Calculated properties

Crystal, Symmetry, Method, Result
Hg₂Cs₄Br₃, #123, r2SCAN+rVV10, cell volume 350.8 Å³; number of atoms in the cell 9
InMgCa, #129, r2SCAN meta-GGA, cell volume (6 atoms) 167.1 Å³
ordered Li₂La₂Si₂.₅Ge₀.₅, #8, PET-MAD-S 1.6 (machine-learned potential), cell volume (28 atoms) 594.7 Å³
BiSbTe₃, #160, PBE+D4, "cell volume (hexagonal axes, 15 atoms) 494.4 Å³"
NbAcRa₂O₆, #148, HSE06 hybrid DFT, "cell volume (hexagonal axes, 30 atoms) 515.7 Å³"
RhPtAs4, P21/c, r2SCAN meta-GGA, cell volume 214.1 Å³; number of atoms in the cell 12
Rb2Cu2SeTe, P-6m2, HSE06 hybrid DFT, cell volume (6 atoms) 176.8 Å³
NbO₂Br, #11, HSE06+D3, cell volume (8 atoms) 134.3 Å³; volume per atom 16.79 Å³